Computed values

PET-MAD-S 1.6 (machine-learned potential) run on wurtzite ZnTe finished: cell volume (Z = 2) = 114.1 Å³, volume per atom = 28.52 Å³
GGA-PBEsol run on PtCuAsS2 (Cmc2_1, no. 36) finished: cell volume (20 atoms) = 342.8 Å³
r²SCAN run on ordered AuTe0.5S0.5 (Cmc2_1, no. 36) finished: cell volume (16 atoms) = 406.7 Å³
GGA-PBEsol run on MgZn2Ga2O6 (Cm, no. 8) finished: cell volume = 244.5 Å³, number of formula units Z = 2